DFT results

Sn$_2$ZrTiO$_6$ (I4mm) | PBE0 (remark: doubtful: it includes the strain energy of another functional's geometry) | E$_{mix}$ (ref. SnTiO$_3$ and SnZrO$_3$, both P4mm): 9.771 meV/atom